Calculated properties

Formula  Space group  Functional  Absorption threshold for vertical transitions at α = 1 μm⁻¹ [eV]  Calculated onset–gap separation (E_onset − E_gap) [eV]  Absorption threshold for vertical transitions at α = 10 μm⁻¹ [eV]  Direct-transition absorption coefficient α(589 nm) [per μm]  Ideal PCE at 0.5 μm absorber thickness (direct transitions only) [%]
Li4FeW2SbO12  P1  r2SCAN+U shifted to the HSE06 gap  3.66  0.33  4.14  0.00  0.8